Simulation summary

La10Si8O3 (P6/mmm), (0001) surface, ending in La7O3 over La3Si8 and, on the other side, ending in La3Si8 over La7O3 by DFT (r2SCAN) => mean surface energy 1.18 J/m², mean tensile surface stress averaged over directions 0.5 N/m
rhombohedral Cu2GaSr (#166), (0001)-oriented surface, Sr-terminated, with Cu beneath and, on the other side, Cu-terminated, with Ga beneath by DFT (r2SCAN) => mean surface energy 0.86 J/m², mean tensile surface stress averaged over directions 0.1 N/m
Cu2InGaSe4 (I-4), (102) surface, ending in Se over Cu2InGaSe2 by DFT (r2SCAN) => mean surface energy 0.46 J/m², mean tensile surface stress averaged over directions 0.4 N/m
tetragonal ordered Mg0.2Hg0.8Se (#119), (101)-oriented surface, Hg-terminated, with Se and Hg beneath and, on the other side, Se-terminated, with Hg, Se and Mg beneath by r²SCAN+rVV10 => mean surface energy 0.41 J/m², mean tensile surface stress averaged over directions 0.2 N/m
cubic In2OY6 (#225), (100)-oriented surface, Y2In2-terminated, with Y4O beneath and, on the other side, Y4O-terminated, with Y2In2 beneath by DFT (r2SCAN) => mean surface energy 1.01 J/m², mean tensile surface stress averaged over directions 1.7 N/m
cubic Cu7LaO12 (#204), (100)-oriented surface, terminated by a half layer of O, with 2 O and 4 Cu beneath and, on the other side, terminated by a half layer of O, with LaCu3O4 beneath by DFT (r2SCAN) => mean surface energy 1.44 J/m², mean tensile surface stress averaged over directions 1.5 N/m
Yb4As3 (I-43d), (110) surface, ending in As over YbAs and, on the other side, ending in YbAs over 2 Yb by r²SCAN+rVV10 => mean surface energy 1.38 J/m², mean tensile surface stress averaged over directions 0.1 N/m
shandite-type In2Ni3S2, (0001)-oriented surface, In-terminated, with S beneath and, on the other side, S-terminated, with Ni3In beneath by DFT (r2SCAN) => mean surface energy 0.60 J/m², mean tensile surface stress averaged over directions 1.1 N/m
trigonal Ga2LaRh2Sc (#164), (10-10)-oriented surface, LaSc-terminated, with RhGa beneath and, on the other side, RhGa-terminated, with RhGa beneath by DFT (r2SCAN) => mean surface energy 1.60 J/m², mean tensile surface stress averaged over directions 0.9 N/m
orthorhombic ordered Na0.5Li1.5Ge (#62), (001)-oriented surface, terminated by a half layer of Na, with Li beneath and, on the other side, terminated by a half layer of Na, with Ge beneath by DFT (r2SCAN) => mean surface energy 0.73 J/m², mean tensile surface stress averaged over directions 0.2 N/m
orthorhombic MoRu3 (#59), (010)-oriented surface, terminated by 2 Ru, with MoRu beneath and, on the other side, MoRu-terminated, with 2 Ru beneath by DFT (r2SCAN) => mean surface energy 3.22 J/m², mean tensile surface stress averaged over directions 2.8 N/m
trigonal O6PtSbSr (#149), (10-11)-oriented surface, O-terminated, with O and Pt beneath and, on the other side, O-terminated, with O and Sb beneath by DFT (r2SCAN) => mean surface energy 0.93 J/m², mean tensile surface stress averaged over directions 0.4 N/m